Computed values

Within hybrid DFT (HSE06), Rb<sub>2</sub>AuF<sub>5</sub> [P4/mmm] is found to have a calculated band gap of 2.15 eV.
An Al<sub>Ge</sub> center in CuGePS [R3m] was studied in hybrid DFT (HSE06), where its (0/−1) defect level above the top of the valence band equals 0.05 eV and its (0/−1) defect level below the bottom of the conduction band equals 0.59 eV.
Within hybrid DFT (HSE06), AcHBr<sub>2</sub> [P6<sub>3</sub>/mmc] is found to have a calculated band gap of 5.31 eV.
Within MGGAC, CaYSe<sub>2</sub> [Fd-3m] is found to have a DOS near E<sub>F</sub> (about ±0.4 eV) of 0.351 states/eV per atom.